Computed values

Ca3Mg3Te2O12 (space group Ia-3d), ion: Mn2+, site: Ca; r2SCAN+U, scaled to measurement; r2SCAN+U-derived photon energy of Mn(II) emission: 1.94 eV